Simulation summary

compound, space group, case, functional, result, experimental value
RuIrGeSi, P4mm, -, r2SCAN+SOC, DOS near EF (about ±0.2 eV) 0.426 states/eV per atom; Fermi-surface average of vF 5.224 10⁵ m/s, -
3C-SiC, F-43m, -2.4% equibiaxial strain in (001), DFT (LDA), average electron effective mass 0.29 m_0, "unstrained SiC (zincblende, F-43m): electron mass 0.31 m_e"
Cs2WO4, P-3m1, -, DFT (r2SCAN), atomic volume 24.0 Å³/atom, -
CaPd2As2, I4/mmm, -, DFT (r2SCAN), "ρ_calc 7.053 g cm⁻³; average distance from each atom to its closest neighbor 2.650 Å; lattice parameter a 4.302 Å; lattice constant c 10.24 Å; ⟨dNN⟩ (Ca site, 16-fold coordination) 3.313 Å", "a = 4.299, c = 10.102 Å"